First-principles data

Task: estimate the MACE-MPA-0 (a learned potential that was trained on PBE), at its own relaxed structure and not DFT's result for delta-WC.
Answer: unit-cell volume (Z = 1) 20.46 Å³

Task: estimate the r2SCAN+SOC result for ZrHfY4N6 in C2/m.
Answer: unit-cell volume 324.1 Å³ and number of formula units Z 2

Q: What does HSE give for Rb2SnP2 in Ibam?
A: The unit-cell volume is 686.6 Å³, the number of formula units Z is 4 and the volume per atom is 34.33 Å³.

Task: estimate the HSE06+D3 result for As2SSe2 in R-3m.
Answer: unit-cell volume (hexagonal axes, 15 atoms) 328.3 Å³ and volume per atom 21.89 Å³

Task: estimate the PET-OMAD-S (machine-learned potential) result for CuAl in P21/m.
Answer: unit-cell volume (4 atoms) 53.26 Å³

Task: estimate the r²SCAN result for Hf3Sc3Rh4In6 in Amm2.
Answer: unit-cell volume (32 atoms) 628.7 Å³

Q: What does r²SCAN give for body-centered cubic Nb?
A: The unit-cell volume is 36.07 Å³ and the number of atoms in the cell is 2.

Task: estimate the r²SCAN result for NiFe3As2 in I-42d.
Answer: unit-cell volume (Z = 4) 336.7 Å³

Task: estimate the OFR2 result for MoW4Ta3 in Pmm2.
Answer: unit-cell volume 133.5 Å³ and number of atoms in the cell 8

Task: estimate the vdW-DF3-opt2 result for HgS in P42/mnm.
Answer: unit-cell volume 220.7 Å³ and number of formula units Z 4

Q: What does GGA-PBEsol give for ZnIrHfY in F-43m?
A: The unit-cell volume (16 atoms) is 299.6 Å³.

Task: estimate the r²SCAN result for AlZnPt in Cmcm.
Answer: unit-cell volume (Z = 4) 178.7 Å³